Crystal; Symmetry; Functional; Remark; Total spin moment [μB/formula unit]
PdB; P6_3/mmc; r2SCAN; -; 0.00
FeCoAu4; Pm; HSE06; another spin order may be lower; 5.64
copper monofluoride (CuF); Fm-3m; r2SCAN; the magnetic order is undecided; 0.1
spinel ZnSc2S4; -; r2SCAN; -; 0.00
Th(SO4)2; P4/nnc; r2SCAN; -; 0.00
MnFe2Pt3; P4/mmm; PBEsol+SOC; not the ground state; 10.82
KNpF6; P-31c; r²SCAN+U; -; 2.0
V2Co2Zn; P4/mbm; r2SCAN; -; 0.00